Within r2SCAN shifted to the HSE06 gap, Na6Po2O (P-3m1) is found to have a n_o(589 nm) of 2.56 and an index of refraction along c at a wavelength of 589 nm of 2.60.
Na5SiP3 (P21/c, No. 14) was studied in r2SCAN shifted to the HSE06 gap, where its b-axis refractive index at 589 nm equals 2.83, its principal refractive index at 589 nm (axis inclined 5° to c) equals 2.86 and its n(589 nm) nearly ⊥ bc equals 3.02.
Within r2SCAN shifted to the HSE06 gap, RbCuSb2Se4·H2O (Pnma, No. 62) is found to have a n_a(589 nm) of 3.23, a b-axis refractive index at 589 nm of 4.44 and an index of refraction along c at a wavelength of 589 nm of 3.81.
RbNaTeO4 (P63, No. 173) was studied in r2SCAN shifted to the HSE06 gap, where its n_o(589 nm) equals 1.60 and its index of refraction along c at a wavelength of 589 nm equals 1.58.
Rb6CrF12 (P-1, No. 2) was studied in r2SCAN shifted to the HSE06 gap, where its n(589 nm) at 31° from the a axis equals 1.44 and its RI at 589 nm (vibration direction 41° from b) equals 1.54.
Within r2SCAN+rVV10 shifted to the HSE06 gap, C3H6P2O3 (Pmn21) is found to have a n_a(589 nm) of 1.71, a b-axis refractive index at 589 nm of 1.71 and an index of refraction along c at a wavelength of 589 nm of 1.74.
Within r2SCAN shifted to the HSE06 gap, Ra2CaCu2HgO6 (P4/mmm, No. 123) is found to have a n_o(589 nm) of 2.92 and an index of refraction along c at a wavelength of 589 nm of 2.20.
LiPbP (R-3m) was studied in r2SCAN shifted to the HSE06 gap+SOC, where its n_o(589 nm) equals 4.62 and its index of refraction along c at a wavelength of 589 nm equals 3.63.
Within r2SCAN+U shifted to the HSE06 gap, MnFe3O5 (Cmcm) is found to have a n_a(589 nm) of 2.67, a b-axis refractive index at 589 nm of 2.34 and an index of refraction along c at a wavelength of 589 nm of 2.48.
NaTi2(PO4)3 (R-3c, No. 167) was studied in r2SCAN shifted to the HSE06 gap, where its n_o(589 nm) equals 1.85 and its index of refraction along c at a wavelength of 589 nm equals 1.86.
Within r2SCAN+rVV10 shifted to the HSE06 gap, C11H19NO (P21, No. 4) is found to have a n(589 nm) at 22° from the a axis of 1.62, a b-axis refractive index at 589 nm of 1.66 and a principal refractive index at 589 nm (axis inclined 30° to c) of 1.77.
HoP5 (P21/m, No. 11) was studied in r2SCAN shifted to the HSE06 gap, where its index of refraction along c at a wavelength of 589 nm equals 3.49, its b-axis refractive index at 589 nm equals 3.79 and its refractive index at 589 nm normal to the bc plane equals 3.93.
Ca2FeSbO6 (I4/m, No. 87) was studied in r2SCAN+U shifted to the HSE06 gap, where its n_o(589 nm) equals 2.05 and its index of refraction along c at a wavelength of 589 nm equals 2.08.
Within r2SCAN shifted to the HSE06 gap, SrPuV2O8 (I-4m2, No. 119) is found to have a n_o(589 nm) of 2.08 and an index of refraction along c at a wavelength of 589 nm of 2.28.
Na3Ba2SrBiSb2 (Amm2, No. 38) was studied in r2SCAN shifted to the HSE06 gap+SOC, where its n_a(589 nm) equals 3.50, its b-axis refractive index at 589 nm equals 4.15 and its index of refraction along c at a wavelength of 589 nm equals 4.03.
Within r2SCAN shifted to the HSE06 gap, MgPtO3 (Cmcm, No. 63) is found to have a n_a(589 nm) of 2.62, a b-axis refractive index at 589 nm of 2.52 and an index of refraction along c at a wavelength of 589 nm of 2.43.